| compound | symmetry | method | result |
|---|---|---|---|
| magnesium lanthanum aluminum oxide MgLaAlO$_{4}$ | I4mm, no. 107 | DFT (r2SCAN) | unit cell volume (Z = 2) 167.9 Å³ |
| intermetallic ZrCrIr$_{6}$ | P4/mmm, no. 123 | MACE-MPA-0 (machine-learned potential) | cell volume V (8 atoms) 120.4 Å³ |
| PbCdHgSn$_{2}$S$_{5}$ | I4mm, no. 107 | DFT-PBEsol | volume of the conventional unit cell 470.3 Å³; number of formula units Z 2 |
| intermetallic Co$_{7}$Cu | Fm$\bar{3}$m, no. 225 | DFT (r2SCAN) | volume of the conventional unit cell 348.6 Å³; number of atoms in the cell 32 |
| sodium rhodium sulfide NaRhS$_{2}$ | R$\bar{3}$m, no. 166 | hybrid DFT (HSE06) | conventional cell volume (hexagonal axes) 251.6 Å³; number of formula units Z 3; volume per atom 20.97 Å³ |
| Cs$_{5}$HF$_{4}$ | C2/m, no. 12 | DFT-PBEsol | volume of the unit cell 537.9 Å³; number of atoms in the cell 20 |
| BaMn$_{2}$As$_{2}$O | P4/mmm, no. 123 | DFT-PBEsol | volume of the conventional unit cell 105.3 Å³; number of formula units Z 1; volume per atom 17.55 Å³ |
| neodymium iridium telluride NdIrTe | F$\bar{4}$3m, no. 216 | r2SCAN+rVV10 | conventional cell volume 293.0 Å³; number of atoms in the cell 12 |
| strontium zirconium niobium oxide Sr$_{2}$ZrNbO$_{6}$ | P4/mmm, no. 123 | DFT (LDA) | unit cell volume 132.4 Å³; number of atoms in the cell 10 |
| HfNb2Si3Ge3 | C2 | SOGGA11 | volume of the unit cell 296.4 Å³; number of atoms in the cell 18; volume per atom 16.47 Å³ |
| cobalt ruthenium antimonide Co$_{2}$RuSb$_{4}$ | C2/m, no. 12 | r2SCAN+rVV10 | unit cell volume 256.3 Å³; number of atoms in the cell 14 |
| potassium lutetium sulfide KLuS$_{2}$ | R$\bar{3}$m, no. 166 | r2SCAN+rVV10 | volume of the unit cell (hexagonal axes) 291.5 Å³; number of formula units Z 3 |
| Cs$_{2}$H$_{2}$SSe | P1, no. 1 | hybrid DFT (HSE06) | conventional cell volume (Z = 1) 201.8 Å³ |
| TaNbC2 | P4/mmm | DFT-PBEsol | conventional cell volume 43.86 Å³; number of formula units Z 1; volume per atom 10.96 Å³ |
| platinum palladium germanide PtPdGe$_{2}$ | Pmc2$_{1}$, no. 26 | DFT (r2SCAN) | unit cell volume (8 atoms) 130.5 Å³ |
| C$_{5}$H$_{3}$NI$_{2}$ | Fmm2, no. 42 | r2SCAN+D4 | cell volume V (Z = 4) 716.3 Å³ |
| ilmenite-type MgSiO$_{3}$ | - | DFT-PBE | volume of the unit cell (hexagonal axes, Z = 6) 270.9 Å³ |
| Co8S7 | Amm2 | DFT (r2SCAN) | unit cell volume (Z = 2) 549.9 Å³; volume per atom 18.33 Å³ |
| intermetallic Mn$_{2}$FeIr | F$\bar{4}$3m, no. 216 | DFT (r2SCAN) | unit cell volume (Z = 4) 217.8 Å³ |
| TaNbCN | Pmm2, no. 25 | PET-OMat-S (machine-learned potential) | unit-cell volume (Z = 1) 45.34 Å³; volume per atom 11.33 Å³ |
| lanthanum yttrium iron carbide LaY$_{3}$Fe$_{4}$C$_{4}$ | I4mm, no. 107 | DFT (r2SCAN) | conventional cell volume (Z = 2) 367.5 Å³; volume per atom 15.31 Å³ |
| radium bismuth oxide RaBi$_{2}$O$_{6}$ | C2/m, no. 12 | DFT-PBEsol | cell volume (18 atoms) 323.9 Å³ |
| PbCd$_{2}$SSe$_{2}$ | Imm2, no. 44 | vdW-DF2 | unit cell volume 406.0 Å³; number of atoms in the cell 12 |
| fluorite ZrO$_{2}$ | - | DFT (r2SCAN) | cell volume 131.9 Å³; number of formula units Z 4; volume per atom 10.99 Å³ |
| HfZrMo4N6 | P3m1 | WC | cell volume (12 atoms) 126.6 Å³; volume per atom 10.55 Å³ |
| HfSiO4 | C2 | DFT-PBE | unit cell volume (24 atoms) 487.7 Å³; volume per atom 20.32 Å³ |
| ordered MoS$_{0.5}$Se$_{1.5}$ | C2/m, no. 12 | MACE-MPA-0+D3(BJ) (machine-learned potential) | unit cell volume 472.3 Å³; number of atoms in the cell 24 |
| KCdP | P63/mmc | hybrid DFT (HSE06) | cell volume (6 atoms) 169.3 Å³ |
| As$_{4}$S$_{3}$O | P1, no. 1 | r2SCAN+D3(BJ) | volume of the unit cell (8 atoms) 178.7 Å³; volume per atom 22.34 Å³ |
| intermetallic ScTc | Pmma, no. 51 | DFT (r2SCAN) | unit cell volume (4 atoms) 68.60 Å³ |
| intermetallic SrNiAuCd | R3m, no. 160 | MACE-MPA-0 (machine-learned potential) | conventional cell volume (hexagonal axes, 12 atoms) 291.0 Å³ |
| hafnium iridium nitride Hf$_{2}$IrN$_{2}$ | P$\bar{3}$m1, no. 164 | DFT (r2SCAN) | unit-cell volume (5 atoms) 73.40 Å³ |